Calculated properties

Compound, Symmetry, Theory, Remark, Result
B5N2SbPAs, Cm, GFN1-xTB (tight binding), -, cell volume (20 atoms) 207.7 Å³; volume per atom 10.38 Å³
SnInTi6, P-6m2, MS2, -, unit cell volume (Z = 1) 141.5 Å³; volume per atom 17.68 Å³
WSnHfSe6, P-1, r2SCAN+rVV10, -, unit cell volume 1758 Å³; number of formula units Z 8
Mg2Zn3S5, Imm2, r2SCAN+D4, -, unit cell volume 410.9 Å³; number of atoms in the cell 20
Ca3SrS4, P4/mmm, r2SCAN+D3(BJ), -, unit cell volume (8 atoms) 191.0 Å³
Ti5C2N3, C2/m, GFN1-xTB (tight binding), -, volume of the unit cell (20 atoms) 189.4 Å³
NbSnSe4, P3m1, r2SCAN+rVV10, -, cell volume 146.9 Å³; number of atoms in the cell 6
RuCuAl, F-43m, PBE, -, unit cell volume 182.8 Å³; number of formula units Z 4
Ni2Sr, P4/nmm, PBE, -, conventional cell volume (Z = 2) 125.4 Å³
HfWO4, Cmmm, MACE-MPA-0 (machine-learned potential), doubtful: it relaxed to a cell whose proportions differ from the given one's by over 8%, volume of the conventional unit cell (12 atoms) 152.1 Å³; volume per atom 12.67 Å³
ZrP2O6F2, P-3m1, vdW-DF2, doubtful: it relaxed to a cell whose proportions differ from the given one's by over 8%, cell volume V 150.6 Å³; number of formula units Z 1; volume per atom 13.69 Å³
V2ZrYSi2, P4mm, r2SCAN, -, cell volume V 105.8 Å³; number of atoms in the cell 6
ω-Fe, -, r2SCAN, -, cell volume V 36.84 Å³; number of atoms in the cell 3
Al2Ag2Se3S, C2, r2SCAN+rVV10, -, cell volume 371.5 Å³; number of formula units Z 2
Mg2AgPtSb2, P-4m2, PBEsol, -, unit cell volume (6 atoms) 129.2 Å³
Cu2NiPt, Pmm2, MACE-MPA-0 (machine-learned potential), -, unit cell volume (4 atoms) 50.92 Å³; volume per atom 12.73 Å³